Task: estimate the DFT-r2SCAN result for UFe5Sn (space group #62).
Answer: unit cell volume 429.8 Å³ and number of formula units Z 4

Q: What does DFT-r2SCAN give for potassium gallium fluoride (KGaF$_4$) (space group No. 62)?
A: The unit cell volume (Z = 8) is 694.6 Å³.

Task: estimate the DFT-r2SCAN result for lanthanum silver selenide (LaAgSe$_2$) (space group No. 14).
Answer: unit cell volume (16 atoms) 407.2 Å³ and volume per atom 25.45 Å³

Q: What does DFT-PBE give for RbLaBi (space group I4/mmm)?
A: The unit cell volume (12 atoms) is 534.4 Å³ and the volume per atom is 44.53 Å³.

Q: What does DFT-r2SCAN give for copper hafnium bromide (Cu$_2$HfBr$_6$) (space group No. 148)?
A: The unit cell volume (hexagonal axes, 27 atoms) is 756.6 Å³ and the volume per atom is 28.02 Å³.

Q: What does r2SCAN+SOC give for zirconium titanium tin antimonide (Zr$_2$Ti$_2$SnSb) (space group No. 107)?
A: The unit cell volume is 248.8 Å³, the number of atoms in the cell is 12 and the volume per atom is 20.74 Å³.

Q: What does MACE-MPA-0 (machine-learned potential) give for hafnium titanium niobium nitride (HfTi$_3$Nb$_2$N$_6$) (space group No. 156)?
A: The unit cell volume is 124.6 Å³ and the number of formula units Z is 1.

Task: estimate the revPBE result for Hg$_3$Se$_2$Br$_2$ (space group No. 12) (remark: it relaxed far from the starting structure).
Answer: unit cell volume 2121 Å³ and number of formula units Z 8

Q: What does MACE-MPA-0 (machine-learned potential) give for strontium niobium lead oxide (Sr$_2$NbPbO$_6$) (space group No. 123)?
A: The unit cell volume is 153.9 Å³, the number of formula units Z is 1 and the volume per atom is 15.39 Å³.

Task: estimate the DFT (LDA) result for rock-salt YSb.
Answer: unit cell volume 223.2 Å³, number of formula units Z 4 and volume per atom 27.90 Å³

Task: estimate the DFT-HSE06 result for D022 NbAl$_3$.
Answer: unit cell volume (8 atoms) 125.7 Å³ and volume per atom 15.71 Å³

Q: What does SCAN give for cubic perovskite CaSnO$_3$ (space group No. 221)?
A: The unit cell volume (Z = 1) is 64.67 Å³ and the volume per atom is 12.93 Å³.

Q: What does DFT-PBEsol give for RbScCuN2 (space group P-4m2) (remark: doubtful)?
A: The unit cell volume is 91.91 Å³, the number of formula units Z is 1 and the volume per atom is 18.38 Å³.

Q: What does DFT-PBEsol give for Cu$_4$In$_3$Ga$_5$ intermetallic (space group No. 127)?
A: The unit cell volume is 403.2 Å³, the number of formula units Z is 2 and the volume per atom is 16.80 Å³.

Task: estimate the MS2 result for corundum-type V$_2$O$_3$ (space group No. 167).
Answer: unit cell volume (hexagonal axes) 301.8 Å³ and number of formula units Z 6

Q: What does PET-OMat-S (machine-learned potential) give for yttrium zirconium tantalum arsenide (Y$_4$ZrTa$_3$As$_4$) (space group No. 12)?
A: The unit cell volume (Z = 2) is 502.5 Å³.

Q: What does DFT-r2SCAN give for CuBe$_2$BS$_4$ (space group No. 31)?
A: The unit cell volume is 228.6 Å³, the number of atoms in the cell is 16 and the volume per atom is 14.29 Å³.

Q: What does PW91 give for hexagonal CdTe?
A: The unit cell volume (4 atoms) is 143.2 Å³.

Task: estimate the PW91 result for zinc-blende SiGe.
Answer: unit cell volume 180.2 Å³ and number of atoms in the cell 8

Q: What does DFT-PBEsol give for palladium copper antimonide (PdCuSb$_4$) (space group No. 123)?
A: The unit cell volume (Z = 1) is 139.0 Å³ and the volume per atom is 23.17 Å³.

Q: What does DFT (LDA) give for beta-PbO (space group Pbcm)?
A: The unit cell volume (8 atoms) is 144.6 Å³ and the volume per atom is 18.08 Å³.

Task: estimate the DFT-r2SCAN result for Ti$_3$Fe$_3$Al$_2$ intermetallic (space group No. 166).
Answer: unit cell volume (hexagonal axes, 72 atoms) 1038 Å³

Task: estimate the MS0 result for BaB6 (space group Pm-3m).
Answer: unit cell volume 77.14 Å³ and number of atoms in the cell 7

Q: What does DFT-r2SCAN give for enargite-type Cu$_3$PS$_4$?
A: The unit cell volume (16 atoms) is 274.2 Å³.

Task: estimate the r2SCAN+rVV10 result for RbBi$_2$BrF$_6$ (space group No. 164).
Answer: unit cell volume 174.6 Å³ and number of formula units Z 1

Q: What does DFT-PBE give for NaBF$_4$ (space group No. 20)?
A: The unit cell volume is 522.7 Å³ and the number of formula units Z is 4.

Q: What does SevenNet-0+D3(BJ) (machine-learned potential) give for InGa3S2Se4 (space group P1)?
A: The unit cell volume is 243.1 Å³ and the number of formula units Z is 1.

Q: What does DFT-r2SCAN give for Ag2VO2(AsO4) (space group P-1)?
A: The unit cell volume (20 atoms) is 261.6 Å³.

Task: estimate the MACE-MPA-0 (machine-learned potential) result for cobalt hafnium zirconium germanide (Co$_4$HfZrGe$_4$) (space group No. 65).
Answer: unit cell volume 292.3 Å³ and number of formula units Z 2

Task: estimate the DFT-r2SCAN result for Pd$_7$Al$_{12}$ intermetallic (space group No. 6).
Answer: unit cell volume 312.0 Å³, number of formula units Z 1 and volume per atom 16.42 Å³

Q: What does DFT-r2SCAN give for TiMo$_3$ intermetallic (space group No. 225)?
A: The unit cell volume is 248.9 Å³, the number of atoms in the cell is 16 and the volume per atom is 15.56 Å³.

Task: estimate the DFT-r2SCAN result for La$_2$Cu$_2$As$_3$O (space group No. 11).
Answer: unit cell volume 313.4 Å³ and number of atoms in the cell 16